First-principles data

DFT (r2SCAN) run on RbKAuAs in Ama2 finished: unit cell volume (Z = 4) = 501.0 Å³, volume per atom = 31.31 Å³